First-principles data

hexagonal CPbTi2 (P6_3/mmc) | r2SCAN+rVV10 | volume 15 Å³/atom
rhombohedral AsHf2S2 (R-3m) | rev-vdW-DF2 | density 7.78 g/cm³ | states at Fermi level 0.34 per eV per atom